r2SCAN+rVV10 run on alpha-FeP4 (P21/c) finished: cell volume (Z = 6) = 428.7 Å³
MACE-MPA-0+D3(BJ) (machine-learned potential) run on monoclinic AlInGa4N6 (Cm) finished: cell volume V = 284.5 Å³, number of atoms in the cell = 24
r2SCAN+rVV10 run on orthorhombic PbTiO4 (Pca21) finished: conventional cell volume (24 atoms) = 280.1 Å³, volume per atom = 11.67 Å³
r2SCAN+rVV10 run on trigonal SnCl2 (P-3m1) finished: unit cell volume (Z = 1) = 88.77 Å³
PET-OMat-S (machine-learned potential) run on orthorhombic MgCu2GeTe4 (Amm2) finished: unit cell volume = 470.2 Å³, number of formula units Z = 2, volume per atom = 29.39 Å³
r2SCAN+rVV10 run on orthorhombic MnVW6Se16 (Amm2) finished: cell volume V (Z = 2) = 986.4 Å³
r2SCAN run on Hg2As3Br (C2/c) finished: unit cell volume (24 atoms) = 626.9 Å³
PW91 run on rhombohedral YAlO3 (R-3c) finished: unit cell volume (hexagonal axes) = 311.0 Å³, number of formula units Z = 6
r2SCAN run on monoclinic Mg2Ru5Sn3 (C2/m) finished: volume of the unit cell (20 atoms) = 315.2 Å³
r2SCAN+rVV10 run on monoclinic Cs2MgCd2Te4 (C2/m) finished: volume of the unit cell = 648.9 Å³, number of formula units Z = 2, volume per atom = 36.05 Å³
r2SCAN+rVV10+SOC run on tetragonal CTe2 (P42/mnm) finished: conventional cell volume (6 atoms) = 213.7 Å³
r2SCAN run on tetragonal TaRu2Al (P4/mmm) finished: conventional cell volume (4 atoms) = 58.18 Å³